Q: What does r²SCAN+U and HSE06 give for ScNiTeO6 (P42nm, no. 102)?
A: The largest shear thickness coupling k2 is 6.9 %, the largest clamped film e31f is 1.00 C/m² and the largest harvesting figure is 8.4 GPa.

Task: estimate the DFT-r2SCAN result for half-Heusler RuVSb.
Answer: largest shear thickness coupling k2 24.0 %, largest clamped film e31f 3.58 C/m² and largest harvesting figure 26.6 GPa